DFT results

With r²SCAN+rVV10, we obtain for GeICl [Pnma] a calculated least direct gap of 2.77 eV and a calculated band gap with spin-orbit coupling of 2.64 eV.

Calculations on RbTlPuCl6 [P-31c] with r²SCAN+rVV10 yield a hole mass (in the ab plane) of 7.2 m_e and a hole mass (along c) of 8.2 m_e.

With r²SCAN with HSE06 band edges, we obtain for N_Si in γ-Si3N4 [Fd-3m] (8a (0.12, 0.12, 0.12)) (remark: further charges may be stable) a zero phonon line (hole capture at charge -1) of 2.45 eV, a relaxation energy (hole capture at charge -1) of 1.08 eV, a mean phonon energy (hole capture at charge -1) of 50 meV, a lower bound on the Huang Rhys factor (hole capture at charge -1) of 21.5, a classical barrier to nonradiative capture (hole capture at charge -1) of 0.43 eV and an emission peak if radiative (hole capture at charge -1) of 1.37 eV.

Calculations on GaSbI [Pnna] with HSE06+D3 yield a calculated band gap of 1.54 eV.

When Sc (P63/mmc) is measured, the C33 is 106.9 GPa (α, hcp, 300 K), the C44 is 27.2 GPa (α, close-packed hexagonal, single crystal, 300 K) and the C66 is 29.8 GPa (hcp, 300 K). With r²SCAN+D3, we obtain for hcp Sc [P63/mmc] an elastic constant C33 of 129 GPa, an elastic constant C44 of 36.5 GPa and an elastic constant C66 of 33.7 GPa.

With r2SCAN meta-GGA, we obtain for Ru2AlGe [P4/mmm] a formation energy of -0.50 eV/atom.

With r2SCAN meta-GGA, we obtain for Pt48B25N20 [P-4] a formation energy of -0.47 eV/atom.

Calculations on Ba3IrO5 [Immm] with r2SCAN meta-GGA yield a volume of 16.7 Å³/atom.